AgZn2InO4 (I-42m) by r2SCAN+D4+SOC => cell volume 218.1 Å³, number of atoms in the cell 16
Ni3Sn (I4/mmm) by DFT-r2SCAN => cell volume (Z = 2) 100.5 Å³
ordered Ta0.5Nb0.5Co3 (Fm-3m) by MACE-MPA-0 (machine-learned potential) => cell volume (32 atoms) 389.7 Å³
YAl5N6 (P2/m) by DFT-PBEsol => cell volume (12 atoms) 112.4 Å³
KLiCdO2 (C2/m) by DFT-PBEsol => cell volume 302.3 Å³, number of atoms in the cell 20
CdI2-type iron(II) iodide by MS2 => cell volume 89.01 Å³, number of atoms in the cell 3, volume per atom 29.67 Å³
Zn3SiO5 (P4/nmm) by DFT-PBE => cell volume (18 atoms) 198.0 Å³
Be2Al3As3I4 (C2221) by HSE06+D3 => cell volume (48 atoms) 1248 Å³, volume per atom 25.99 Å³
Zn2GaAl3O8 (R-3m) by DFT-PBEsol => cell volume (hexagonal axes) 407.9 Å³, number of atoms in the cell 42
silicon carbide (P3m1) by DFT-r2SCAN => cell volume (Z = 5) 103.3 Å³
BaAlSiH (P3m1) by PET-MAD-S 1.6 (machine-learned potential) => cell volume 84.61 Å³, number of atoms in the cell 4
YSc2B6 (P6/mmm) by DFT-r2SCAN => cell volume 96.39 Å³, number of formula units Z 1
bismuth tellurochloride (P63mc) by PET-OMAD-S+D3(BJ) (machine-learned potential) => cell volume 180.9 Å³, number of atoms in the cell 6, volume per atom 30.15 Å³
Sr3Cu2Zn2Sb4 (P-3m1) by r2SCAN+rVV10 => cell volume 287.8 Å³, number of atoms in the cell 11, volume per atom 26.16 Å³
Sn2Si3 (R3m) by PET-OMat-S (machine-learned potential) => cell volume (hexagonal axes) 784.1 Å³, number of formula units Z 6, volume per atom 26.14 Å³
TiPt2CoGe2 (P-6m2) by PET-OMat-S (machine-learned potential) => cell volume 89.01 Å³, number of atoms in the cell 6
K2PdBr2Cl4 (I4/mmm) by HSEsol => cell volume 481.9 Å³, number of formula units Z 2, volume per atom 26.77 Å³
AgCu7O4 (P2/m) by r2SCAN+rVV10 => cell volume 159.2 Å³, number of atoms in the cell 12
BaZrN2 (P4/nmm) by DFT-PBEsol => cell volume (8 atoms) 142.3 Å³
EuMnO2 (R-3m) by MACE-MPA-0 (machine-learned potential) (remark: not the ground state) => cell volume (hexagonal axes, Z = 3) 169.1 Å³
rock-salt HoTe (Fm-3m) by DFT-r2SCAN => cell volume (8 atoms) 228.3 Å³
ZrTaSi2 (Pmmm) by DFT-PBEsol => cell volume 65.74 Å³, number of formula units Z 1
TaAl8 (I4/mmm) by DFT-HSE06 => cell volume 292.4 Å³, number of formula units Z 2
BeCdSe2 (I-42d) by DFT-r2SCAN => cell volume (Z = 4) 354.8 Å³, volume per atom 22.18 Å³
Hf3O (R-3c) by DFT (LDA) => cell volume (hexagonal axes, Z = 6) 389.7 Å³, volume per atom 16.24 Å³
MnCoF6 (R-3) by DFT-r2SCAN (remark: not the ground state) => cell volume (hexagonal axes, Z = 3) 283.8 Å³
RuPt2Al4 (R-3m) by DFT-HSE06 => cell volume (hexagonal axes, 21 atoms) 315.0 Å³
TaV3O8 (R-3) by MACE-MPA-0 (machine-learned potential) (remark: doubtful: it relaxed to a cell whose proportions differ from the given one's by over 8%) => cell volume (hexagonal axes, Z = 3) 360.2 Å³
NbFeNi2 (P4/mmm) by DFT-r2SCAN => cell volume 49.28 Å³, number of formula units Z 1, volume per atom 12.32 Å³
AgLaRu2Ge2 (P4mm) by r2SCAN+rVV10 => cell volume (6 atoms) 115.6 Å³
Ru2MoNiAl4 (P4mm) by DFT-PBEsol => cell volume (Z = 1) 106.2 Å³
ordered Hf0.5Zr0.5Mo2 (F-43m) by DFT-r2SCAN => cell volume (24 atoms) 433.6 Å³